First-principles data

compound, space group, system, method, "μe (AMSET, 300 K) [cm² V⁻¹ s⁻¹]", AMSET electron mobility along the second-best axis at room temperature [cm² V⁻¹ s⁻¹], fraction of electron scattering due to polar phonons in the pure crystal at room temperature [%], "1/τ_POP (electrons, pure crystal, 300 K) [per ps]", AMSET-calculated mobility at room temperature for an electron concentration of 10¹⁹ cm⁻³ [cm² V⁻¹ s⁻¹], AMSET n-type conductivity at room temperature for n = 10¹⁹ cm⁻³ [S/cm]
Li₃Zr₃TiNi₄In₃Pb, Cm, "temperature: 300, bands: hse06, carriers: electrons, doping: 19", "AMSET without the carriers' screening of phonons (r2SCAN's bands fitted to HSE06's, with spin-orbit coupling)", 110, 122, 94, 18.6, 78, 125
LaIr₄Sn₂GeSb₉, P1, "temperature: 300, bands: hse06, carriers: electrons, doping: 19", "AMSET without the carriers' screening of phonons (r2SCAN's bands fitted to HSE06's, with spin-orbit coupling)", 44, 44, 95, 57.0, 39, 62